Simulation summary

| crystal | space group | case | functional | remark | electronic heat capacity coefficient γ [mJ/(mol K²)] |
|---|---|---|---|---|---|
| Co3CuAl2 | P3m1 | pressurized to 3 GPa | PBEsol+DMFT | - | 41.736 |
| NbAuAl2 | P4/mmm | +2% biaxial strain in the (100) plane | PBEsol+DMFT | - | 3.872 |
| Ti2CrMo3 | R-3m | - | PBEsol+DMFT | - | 9.240 |
| CoAgTe4 | P2/m | - | PBEsol+DMFT | - | 6.864 |
| TiRh6Al5 | Cmmm | (010) surface, 6.3 Å film | PBEsol+DMFT | - | 24.78 |
| KRuO3 | P21/m | - | PBEsol+DMFT | - | 15.420 |
| Ru2CoPt4Al | P4/mmm | - | PBEsol+DMFT | not the ground state | 49.000 |
| VPd | Pmma | uniaxially strained by -0.75% along [100] | PBEsol+DMFT | - | 9.034 |
| MoPd4 | I4/m | +1% biaxial strain in the (001) plane | PBEsol+DMFT | - | 12.150 |
| HfTi3C3Si | R3m | uniaxially strained by -0.5% along [0001] | PBEsol+DMFT | - | 5.936 |
| MgZrPdIn | F-43m | - | PBEsol+DMFT | - | 4.424 |
| Cu2NiSn | P4/mmm | - | PBEsol+DMFT | - | 4.484 |
| CuSe | I4/m | - | PBEsol+DMFT | - | 1.506 |
| CoAg2Cu2 | I4/mmm | - | PBEsol+DMFT | - | 56.00 |
| MgTi2TaO6 | R3 | - | PBEsol+DMFT | - | 21.87 |
| VPd2NiGe2 | P21/m | - | PBEsol+DMFT | - | 11.574 |